Calculated properties

Compound & Space group & Case & Method & Result \\
\hline
tetragonal MoNb$_2$ & #139 & - & WC & density of states within about 0.2 eV of the Fermi level 0.920 states/eV per atom; mean Fermi velocity 5.222 10⁵ m/s \\
hexagonal AgH$_3$Pd & #194 & in the KPdH$_3$ lattice & DFT (PBEsol) & density of states within about 0.2 eV of the Fermi level 0.115 states/eV per atom \\